ordered Cd0.5Zn0.5S (Pmc2_1), at 300 kelvin; r²SCAN; lattice thermal conductivity within one 100 nm grain (a): 6.0 W/(m K); lattice thermal conductivity within one 100 nm grain (b): 4.2 W/(m K); lattice thermal conductivity within one 100 nm grain (c): 4.4 W/(m K)
IrGaCaO6 (P-31c), at 300 kelvin; r²SCAN; lattice thermal conductivity within one 100 nm grain (a): 3.5 W/(m K); lattice thermal conductivity within one 100 nm grain (b): 3.5 W/(m K); lattice thermal conductivity within one 100 nm grain (c): 2.0 W/(m K)
CaGeF6 (R-3), at 300 K; r²SCAN; lattice thermal conductivity within one 100 nm grain (a): 1.5 W/(m K); lattice thermal conductivity within one 100 nm grain (b): 1.5 W/(m K); lattice thermal conductivity within one 100 nm grain (c): 1.9 W/(m K)
Rb2Si4O9 (P63/m), at 300 K; r²SCAN; lattice thermal conductivity within one 100 nm grain (a): 3.1 W/(m K); lattice thermal conductivity within one 100 nm grain (b): 3.1 W/(m K); lattice thermal conductivity within one 100 nm grain (c): 5.8 W/(m K)
TiMn2Se4 (Cm), at 300 kelvin; r²SCAN; lattice thermal conductivity within one 100 nm grain (a): 0.91 W/(m K); lattice thermal conductivity within one 100 nm grain (b): 1.9 W/(m K); lattice thermal conductivity within one 100 nm grain (c): 0.94 W/(m K)
Sc6SeO12 (R-3), at 300 kelvin; r²SCAN; lattice thermal conductivity within one 100 nm grain (a): 4.2 W/(m K); lattice thermal conductivity within one 100 nm grain (b): 4.2 W/(m K); lattice thermal conductivity within one 100 nm grain (c): 5.4 W/(m K)
IrAsS4 (C2/m), at 300 kelvin; r2SCAN+rVV10; lattice thermal conductivity within one 100 nm grain (a): 4.1 W/(m K); lattice thermal conductivity within one 100 nm grain (b): 21 W/(m K); lattice thermal conductivity within one 100 nm grain (c): 16 W/(m K)
MnAg2GeTe4 (I-42m), at 300 kelvin; r2SCAN+rVV10; lattice thermal conductivity within one 100 nm grain (a): 0.80 W/(m K); lattice thermal conductivity within one 100 nm grain (b): 0.80 W/(m K); lattice thermal conductivity within one 100 nm grain (c): 0.55 W/(m K)
LiYF4 (I41/a), at 600 K; r²SCAN; lattice thermal conductivity within one 100 nm grain (a): 2.3 W/(m K); lattice thermal conductivity within one 100 nm grain (b): 2.3 W/(m K); lattice thermal conductivity within one 100 nm grain (c): 3.0 W/(m K)
YCo3O6 (C2/m), at 300 K; r2SCAN+U; lattice thermal conductivity within one 100 nm grain (a): 29 W/(m K); lattice thermal conductivity within one 100 nm grain (b): 24 W/(m K); lattice thermal conductivity within one 100 nm grain (c): 10 W/(m K)
PdO2 (R-3m), at 300 K; r2SCAN+rVV10; lattice thermal conductivity within one 100 nm grain (a): 100 W/(m K); lattice thermal conductivity within one 100 nm grain (b): 100 W/(m K); lattice thermal conductivity within one 100 nm grain (c): 2.7 W/(m K)
K2Te3 (Pnma), at 300 kelvin; r2SCAN+rVV10; lattice thermal conductivity within one 100 nm grain (a): 0.47 W/(m K); lattice thermal conductivity within one 100 nm grain (b): 0.42 W/(m K); lattice thermal conductivity within one 100 nm grain (c): 0.48 W/(m K)
PbCaBa (Pnma), at 300 kelvin; r²SCAN; lattice thermal conductivity within one 100 nm grain (a): 1.1 W/(m K); lattice thermal conductivity within one 100 nm grain (b): 1.6 W/(m K); lattice thermal conductivity within one 100 nm grain (c): 1.2 W/(m K)
BaBOF3 (P2_1/c), at 300 kelvin; r²SCAN; lattice thermal conductivity within one 100 nm grain (a): 1.3 W/(m K); lattice thermal conductivity within one 100 nm grain (b): 0.96 W/(m K); lattice thermal conductivity within one 100 nm grain (c): 3.2 W/(m K)
NaNbS2 (P63/mmc), at 300 K; r²SCAN; lattice thermal conductivity within one 100 nm grain (a): 12 W/(m K); lattice thermal conductivity within one 100 nm grain (b): 12 W/(m K); lattice thermal conductivity within one 100 nm grain (c): 3.1 W/(m K)
MnGa2Te3S (P1), at 300 K; r2SCAN+rVV10; lattice thermal conductivity within one 100 nm grain (a): 2.4 W/(m K); lattice thermal conductivity within one 100 nm grain (b): 2.4 W/(m K); lattice thermal conductivity within one 100 nm grain (c): 2.9 W/(m K)
Mg2Sr2P3 (C2/m), at 600 kelvin; r²SCAN; lattice thermal conductivity within one 100 nm grain (a): 1.1 W/(m K); lattice thermal conductivity within one 100 nm grain (b): 1.8 W/(m K); lattice thermal conductivity within one 100 nm grain (c): 1.2 W/(m K)
HoRbSe2 (R-3m), at 600 kelvin; r2SCAN+rVV10; lattice thermal conductivity within one 100 nm grain (a): 1.6 W/(m K); lattice thermal conductivity within one 100 nm grain (b): 1.6 W/(m K); lattice thermal conductivity within one 100 nm grain (c): 0.89 W/(m K)
Ba6Te3Se2S (C2/m), at 600 K; r2SCAN+rVV10; lattice thermal conductivity within one 100 nm grain (a): 1.5 W/(m K); lattice thermal conductivity within one 100 nm grain (b): 1.5 W/(m K); lattice thermal conductivity within one 100 nm grain (c): 1.5 W/(m K)